compound; space group; case; method; remark; result
Tl3Pr3HfS8; R-3m; -; r²SCAN+rVV10; 4f levels left out; "convex hull distance ΔE_hull 54 meV atom⁻¹; ρ_calc 5.69 g/cm^3; ΔHf (incl. SOC) -1.640 eV atom⁻¹"
HfNH; No. 216; -; DFT (r2SCAN); -; "average Bader volume of Hf 10.7 Å^3; average Bader volume of N 13.6 Å^3; average Bader volume of H 6.1 Å^3"
Pd14CuSb; No. 38; 121Sb Mössbauer spectrum; DFT (r2SCAN); -; "Sb isomer shift relative to InSb 1.70 mm/s; Sb Mössbauer quadrupole coupling constant e²qQ 1.93 mm/s; Sb-site Vzz -4.40 ×10²¹ V/m²; asymmetry parameter of the electric field gradient at Sb 0.83"
orthorhombic dicalcium silicide; No. 62; Ca-site La, Wyckoff site 4c, atomic coordinates 0.02, 0.25, 0.18; r²SCAN with HSE06 band edges; further charges may be stable; "E(0/1+) - E_VBM 0.70 eV; E_CBM - E(0/1+) 0.01 eV"
NiAs-type SnCu; P63/mmc; +2% biaxial strain in the (0001) plane, other dimensions held; DFT (r2SCAN); -; "avg. NN distance rNN 2.623 Å; d_min(Sn–first shell) 2.740 Å; distance from tin to the furthest atom in its first coordination sphere 2.740 Å"
K3Mg2NiF9; No. 164; -; r²SCAN+U shifted to the HSE06 gap; -; "static index of refraction (electronic only) 1.44; electronic dielectric constant 2.08; RI at 589 nm 1.45; long-wavelength birefringence 0.000; optical anisotropy Δn (589 nm) 0.000; Abbe number 110"
Na2Ca2AsP; No. 115; -; r²SCAN+D3(BJ); -; formation energy -1.04 eV atom⁻¹
GeSn2; No. 156; +1.5% [0001] uniaxial strain; DFT (r2SCAN); -; mean transverse strain ε_trans -0.322 %
film of Mo(110) (Im-3m) on CuAl2(211) (I4/mcm); -; -; r²SCAN+rVV10; -; "ideal work of separation 3.86 J/m²; minimum atom–atom distance between film and substrate 2.45 Å; Φ(Mo) − Φ(CuAl2) 0.44 eV"
HfZrS2Te2; No. 12; 2D sheet, 1L; rVV10; -; energy of cleavage 0.37 J/m²
Nb3Mn3N; No. 109; -; DFT (r2SCAN); -; formation energy -0.48 eV atom⁻¹
Mn5Cu; No. 65; -; DFT (PBEsol); doubtful; formation energy 0.10 eV atom⁻¹